{"compound": "tetragonal VGeBi", "space_group": "I4mm", "method": "HSEsol", "lowest zone-center optical phonon frequency (negative if imaginary) [1/cm]": 82.60}
{"compound": "CuAu-ordered GaAlN2", "space_group": "P-4m2", "system": "at 12 GPa", "method": "PBEsol", "lowest zone-center optical phonon frequency (negative if imaginary) [1/cm]": 252.8, "isotropic average of the lattice thermal conductivity tensor at 300 K [W m-1 K-1]": 182.6, "lattice thermal conductivity perpendicular to the c axis at 300 K [W m-1 K-1]": 199.4, "direction-averaged lattice contribution to the thermal conductivity at 300 K with every element isotopically pure [W m-1 K-1]": 201.7}
{"compound": "tetragonal ZrTiFe₂", "space_group": "P4/mmm", "method": "PBEsol", "lowest zone-center optical phonon frequency (negative if imaginary) [1/cm]": 118.3}
{"compound": "Sc3YGaN5", "space_group": "Imm2", "method": "PET-MAD-S 1.6 (machine-learned potential)", "lowest zone-center optical phonon frequency (negative if imaginary) [1/cm]": -99.44}
{"compound": "rhombohedral Ir₂CuAl₄", "space_group": "R3̄m", "system": "+2.25% shear strain between [1-100] and [11-20]", "method": "PBEsol", "lowest zone-center optical phonon frequency (negative if imaginary) [1/cm]": 67.53}
{"compound": "AuCd-type MoPt", "system": "-1.6% biaxial strain in the (010) plane", "method": "PBEsol", "lowest zone-center optical phonon frequency (negative if imaginary) [1/cm]": 98.01}
{"compound": "trigonal SnPt₂SSe₅", "space_group": "P3m1", "method": "optB88-vdW", "lowest zone-center optical phonon frequency (negative if imaginary) [1/cm]": 22.32}
{"compound": "tetragonal Ta₃RuCd₂", "space_group": "P4/mmm", "method": "r2SCAN", "lowest zone-center optical phonon frequency (negative if imaginary) [1/cm]": 57.67}
{"compound": "tetragonal Ba₂SrLa₃Ca₆", "space_group": "I4mm", "system": "+1.5% biaxial strain in the (110) plane", "method": "r2SCAN", "lowest zone-center optical phonon frequency (negative if imaginary) [1/cm]": 42.73}
{"compound": "CdMg2S2Se", "space_group": "R3m", "method": "PBEsol", "lowest zone-center optical phonon frequency (negative if imaginary) [1/cm]": 43.46}
{"compound": "triclinic RbSnAlF₆", "space_group": "P1", "method": "PBEsol", "lowest zone-center optical phonon frequency (negative if imaginary) [1/cm]": 52.93, "mean clamped-ion dielectric constant": 2.466, "zero-frequency electronic refractive index (directional average)": 1.570}
{"compound": "rhombohedral NiAuIn₂", "space_group": "R3m", "method": "r2SCAN", "lowest zone-center optical phonon frequency (negative if imaginary) [1/cm]": 52.09}
{"compound": "tetragonal BaSO₄", "space_group": "I4₁/amd", "method": "PET-OMat-S (machine-learned potential)", "lowest zone-center optical phonon frequency (negative if imaginary) [1/cm]": 69.02}
{"compound": "GaAl3N3As", "space_group": "Cm", "system": "at 4 GPa", "method": "PBEsol", "lowest zone-center optical phonon frequency (negative if imaginary) [1/cm]": 96.18}
{"compound": "monoclinic Pb₄Be₂S₃Se₃", "space_group": "C2/m", "method": "PBEsol", "lowest zone-center optical phonon frequency (negative if imaginary) [1/cm]": -34.11}
{"compound": "orthorhombic Mg₂Zn₂S₃Te", "space_group": "Amm2", "system": "-3.6% uniaxial strain along [010]", "method": "r2SCAN", "lowest zone-center optical phonon frequency (negative if imaginary) [1/cm]": 48.25, "mean clamped-ion dielectric constant": 5.075, "zero-frequency electronic refractive index (directional average)": 2.253}
{"compound": "monoclinic Ta₆O", "space_group": "C2/m", "method": "SevenNet-0 (machine-learned potential)", "lowest zone-center optical phonon frequency (negative if imaginary) [1/cm]": 39.43}
{"compound": "tetragonal BaVNiAs₂", "space_group": "I4̄m2", "system": "on the lattice of BaVNiP2", "method": "PBEsol", "lowest zone-center optical phonon frequency (negative if imaginary) [1/cm]": 106.5}
{"compound": "trigonal InAl₂P₂As", "space_group": "P3m1", "method": "PET-MAD-S 1.6 (machine-learned potential)", "lowest zone-center optical phonon frequency (negative if imaginary) [1/cm]": 58.39, "isotropic average of the lattice thermal conductivity tensor at 300 K [W m-1 K-1]": 24.66, "lattice thermal conductivity perpendicular to the c axis at 300 K [W m-1 K-1]": 29.92, "c-axis lattice thermal conductivity at 300 K [W m-1 K-1]": 14.15, "direction-averaged lattice contribution to the thermal conductivity at 300 K with every element isotopically pure [W m-1 K-1]": 24.69}
{"compound": "trigonal Ta₂Nb₂CN", "space_group": "P3m1", "system": "-2% biaxial strain in the (0001) plane", "method": "r2SCAN", "lowest zone-center optical phonon frequency (negative if imaginary) [1/cm]": 75.19}
{"compound": "Mg3HgS4", "space_group": "Cmmm", "system": "+3.6% shear strain between [100] and [010]", "method": "r2SCAN", "lowest zone-center optical phonon frequency (negative if imaginary) [1/cm]": 64.24}
{"compound": "cubic HfAuNiZn", "space_group": "F4̄3m", "method": "PBEsol", "lowest zone-center optical phonon frequency (negative if imaginary) [1/cm]": 87.63}
{"compound": "monoclinic SnCl₃", "space_group": "C2/m", "method": "LDA", "lowest zone-center optical phonon frequency (negative if imaginary) [1/cm]": 34.63}
{"compound": "Hf2TiN2", "space_group": "R-3m", "system": "+3.38% shear strain between [0001] and [1-100]", "method": "r2SCAN", "lowest zone-center optical phonon frequency (negative if imaginary) [1/cm]": 74.91}
{"compound": "B-V₂O₅", "system": "+4.5% biaxial strain in the (010) plane", "measured": "unstrained V2O5 (Pmmn): electronic permittivity 4, refractive index 2.42", "method": "r2SCAN", "lowest zone-center optical phonon frequency (negative if imaginary) [1/cm]": 48.89, "mean clamped-ion dielectric constant": 7.421, "zero-frequency electronic refractive index (directional average)": 2.724}
{"compound": "tetragonal CrCoNi₂", "space_group": "P4/mmm", "system": "on the lattice of CrCoPt2", "method": "HSE06", "lowest zone-center optical phonon frequency (negative if imaginary) [1/cm]": 117.7}
{"compound": "wolframite-type NiMoO4", "space_group": "P2/c", "method": "HSEsol", "remark": "not the ground state", "lowest zone-center optical phonon frequency (negative if imaginary) [1/cm]": 111.9}
{"compound": "BaScSiF", "space_group": "P4/nmm", "system": "+1.5% biaxial strain in the (100) plane, other dimensions held", "method": "r2SCAN", "lowest zone-center optical phonon frequency (negative if imaginary) [1/cm]": 54.49}
{"compound": "trigonal Al₃BAs₃Sb", "space_group": "P3m1", "system": "on the lattice of Al3BP3Sb", "method": "HSE06", "lowest zone-center optical phonon frequency (negative if imaginary) [1/cm]": 29.26}
{"compound": "Sr2InBi5", "space_group": "Cmmm", "method": "rVV10", "lowest zone-center optical phonon frequency (negative if imaginary) [1/cm]": 23.63}
{"compound": "monoclinic C₂MgN₂S₂", "space_group": "P2₁/c", "system": "on the lattice of C2HgN2S2", "method": "MACE-MPA-0+D3(BJ) (machine-learned potential)", "lowest zone-center optical phonon frequency (negative if imaginary) [1/cm]": -25.71}
{"compound": "tetragonal HfAu₂", "space_group": "I4/mmm", "system": "on the lattice of TiAu2", "method": "PET-OMat-S (machine-learned potential)", "lowest zone-center optical phonon frequency (negative if imaginary) [1/cm]": 124.3}